beta-gallia | r2SCAN+rVV10 | density-of-states mass of the electrons 0.26 mₑ | density-of-states mass of the holes 7.14 mₑ | electrons' least distance to the next band, among the states near their edge 3.25 eV | electron mass in the lightest direction 0.26 mₑ | electron mass in the heaviest direction 0.27 mₑ | distance from the electrons' edge to the other spin's 0.00 eV [expt.: electron mass 0.28 m_e (β, isotropic average, n-type, optical Hall effect)]